Br8 Ga2 K1 Tl1 (R-3, no. 148) by r2SCAN+rVV10 → atomic volume 33.2 A^3/atom